The (110) surface of Ca4YS5 (I4/mmm) (ending in Ca4YS5 over Ca4YS5) was studied in r²SCAN, where its mean tensile surface stress (τ11 + τ22)/2 equals 1.2 N/m. Ag2Pd7Ca3 (R-3m) was studied in r²SCAN, where its enthalpy of formation equals -0.55 eV atom⁻¹. Within r2SCAN + spin-orbit coupling, holes in CuYS2 (P212121) (remark: The undoped crystal's own electrons and holes change the coefficient by 10 μV/K or more up to 10¹⁸ per cm³ at 900 K, and the second set's often at heavier doping and lower temperature too. Those values hang on the gap, and on giving electrons and holes the same relaxation time. r2SCAN usually makes a gap too narrow. HSE06 gives these bands a gap of 2.10 eV) is found to have a S at carrier concentration 1e+18 cm⁻³ and T = 900 K of 754 uV/K, a S at carrier concentration 1e+19 cm⁻³ and T = 900 K of 569 uV/K, a S at carrier concentration 1e+20 cm⁻³ and T = 900 K of 372 uV/K and a S at carrier concentration 1e+21 cm⁻³ and T = 900 K of 182 uV/K. Within r²SCAN, the (011) surface of Zn2NCl (Pna21) is found to have a surface energy of 0.73 J/m2. Pt2Ni (Pnma) was studied in r²SCAN, where its net spin moment equals 0.54 Bohr magnetons per atom. Bi2La6ON (Fm-3m) was studied in r2SCAN+rVV10, where its L* (CIELAB colour) equals 64, its a* value equals 17, its colour coordinate b* equals -2 and its CIELAB chroma equals 17. Within r²SCAN, Cm2PoO2 (I4/mmm) is found to have a Cm 6d PDOS per atom integrated over occupied states of 1.3, an occupied Cm 6d band center relative to the VBM of -4.02 eV, a Cm 5f PDOS per atom integrated over occupied states of 7.1, an occupied Cm 5f band center relative to the VBM of -2.91 eV, an electron occupation of the 6p subshell per polonium atom of 4.5 and a DOS-weighted average of E − E_VBM over occupied Po 6p states of -2.11 eV. Within r2SCAN with HSE06 band edges, amorphous ZrO2 with a largely disordered Lu3Al overlayer, with 7 interfacial O atoms per nm² (remark: a learned potential made the glass; doubtful) is found to have a hole barrier height of 4.371 eV. Within r²SCAN, GaZn2CuLa (Imm2) is found to have a N(EF) of 0.61 per eV per atom. Within r²SCAN, Sn4Pd2Sr3 (C2/m) is found to have an interband contribution to ε2 at 0.5 eV of 19, an interband contribution to ε2 at 0.75 eV of 17, an interband contribution to ε2 at 1 eV of 15, an interband contribution to ε2 at 1.25 eV of 13, an interband contribution to ε2 at 1.5 eV of 20 and an interband contribution to ε2 at 2 eV of 28. Within r²SCAN, AgCs2H3 (C2/c) is found to have an elastic stiffness C44 of 3.6 GPa, an elastic stiffness C55 of 5.3 GPa, an elastic stiffness C66 of 5.4 GPa, an elastic stiffness C15 of -2.6 GPa, an elastic stiffness C25 of 0.8 GPa and an elastic stiffness C35 of 2.7 GPa. Within r2SCAN+U, Am2MnCuO6 (P21/c) is found to have a μ_0M_s of 1.41 T and a spin polarization at EF of 100 %. Within r²SCAN, a random solid solution of CrxZr1−xN (x = 0.5) (Fm-3m) is found to have an average volume per atom of 10.7 Å^3/atom. Within r2SCAN+U, Cu2Co(AsO4)2 (P-1) is found to have a shear modulus of 37.1 GPa, an E of 94.4 GPa, a Poisson's ratio ν of 0.27, a mass per unit volume of 4.98 g/cm3, a bulk modulus of 52.4 GPa and a universal elastic anisotropy (AU) of 3.8. AlCu3 (P63/mmc) was studied in RPA@r2SCAN, where its enthalpy of formation equals -0.18 eV atom⁻¹. Measurements on AlCu3 (phase not stated) find a formation enthalpy of -16.8 kcal/mol, or -0.182 eV/atom (298 K). Within r²SCAN, Ir3Rh3Mn2 (Pmmm) is found to have a closest Mn–Ir contact distance of 2.69 Å, a closest Rh–Ir contact distance of 2.69 Å and a Rh–Rh nearest-neighbor distance of 2.69 Å. Within r2SCAN+U, MoZnTlF6 (Imma) is found to have a net spin moment of 0.00 Bohr magnetons per atom. InLi5S4 (P21/m) was studied in r2SCANh, where its net spin moment equals 0.00 Bohr magnetons per atom. ZnGeMoO6 (P-421m) was studied in HSE, where its enthalpy of formation equals -1.64 eV atom⁻¹. FeBaKO3 (Cmce) was studied in r2SCAN+U and HSE06, where its electronic contribution to the dielectric constant equals 3.38, its ε0 − ε∞ equals 11.1, its refractive index n equals 1.84, its linear birefringence equals 0.044, its R (below Eg) equals 0.087 and its electronic polarisability equals 11.3 Å³ per formula unit. Within r2SCAN+U, NiMg2O4 (Imma) is found to have a K/G of 2.28, a longitudinal wave speed cL of 7.91 km s⁻¹, a vt of 4.16 km s⁻¹, a mean sound velocity vm of 4.65 km s⁻¹, a Debye temperature of 642 K and a minimum lattice thermal conductivity of 1.9 W m⁻¹ K⁻¹. Within r2SCAN+U, V4Sr4O11 (Pm) is found to have an average volume per atom of 12.4 Å^3/atom. diindium trisulfide (I41md) was studied in r2SCAN+rVV10, where its electron occupation of the 5s subshell per indium atom equals 0.9, its DOS-weighted average of E − E_VBM over occupied In 5s states equals -5.72 eV, its electron occupation of the 5p subshell per indium atom equals 1.5, its electron occupation of the 3p subshell per sulfur atom equals 4.6 and its DOS-weighted average of E − E_VBM over occupied S 3p states equals -1.85 eV. Within r²SCAN, MoVTa4 (P4/mmm) is found to have an average volume per atom of 16.9 Å^3/atom.